Calculated properties

Q: What does r²SCAN0 give for orthorhombic CdSmCsSe3 in #63?
A: The cell volume V (Z = 4) is 787.7 Å³ and the volume per atom is 32.82 Å³.

Task: estimate the PBEsol result for TaMnPt2 in I4/mmm.
Answer: unit cell volume 117.6 Å³, number of formula units Z 2 and volume per atom 14.70 Å³

Q: What does SevenNet-l3i5 (machine-learned potential) give for orthorhombic Al2CuCo in #31?
A: The cell volume V (8 atoms) is 101.2 Å³ and the volume per atom is 12.66 Å³.

Q: What does HISS give for tetragonal TiZrSi in #129?
A: The conventional cell volume is 104.5 Å³ and the number of atoms in the cell is 6.

Task: estimate the r²SCAN+U+rVV10 result for Cu3MoCl6 in P31m.
Answer: unit cell volume (10 atoms) 213.7 Å³

Task: estimate the PET-MAD-S 1.6 (machine-learned potential) result for HfIn2 in P4/mmm.
Answer: unit-cell volume 69.92 Å³ and number of atoms in the cell 3

Task: estimate the BEEF-vdW result for CaTaO2N in Pmc21.
Answer: unit cell volume 253.4 Å³, number of atoms in the cell 20 and volume per atom 12.67 Å³

Task: estimate the HSE06 result for hexagonal Al3Pd2Y in #191.
Answer: unit-cell volume (6 atoms) 104.9 Å³

Task: estimate the r²SCAN+D3 result for X2-YSO.
Answer: conventional cell volume 847.4 Å³ and number of atoms in the cell 64

Task: estimate the PET-OMAD-S (machine-learned potential) result for B2 MgSc in Pm-3m.
Answer: cell volume V 45.20 Å³, number of atoms in the cell 2 and volume per atom 22.60 Å³

Task: estimate the SevenNet-0 (machine-learned potential) result for VAs in P63/mmc.
Answer: unit cell volume 61.68 Å³ and number of atoms in the cell 4

Task: estimate the LDA result for Sc2GaN3 in I4/mmm.
Answer: cell volume V 124.8 Å³, number of atoms in the cell 12 and volume per atom 10.40 Å³

Task: estimate the r²SCAN+rVV10 result for monoclinic TaNF2 in #11.
Answer: volume of the conventional unit cell (8 atoms) 94.88 Å³ and volume per atom 11.86 Å³

Task: estimate the PBEsol result for monoclinic Sn4NiPd in #14.
Answer: conventional cell volume (Z = 2) 248.6 Å³

Q: What does r2SCAN give for cubic lead hafnate?
A: The unit cell volume (5 atoms) is 69.42 Å³ and the volume per atom is 13.88 Å³.

Task: estimate the r2SCAN result for Mg2Pd3Si in R-3m.
Answer: volume of the conventional unit cell (hexagonal axes, Z = 3) 287.5 Å³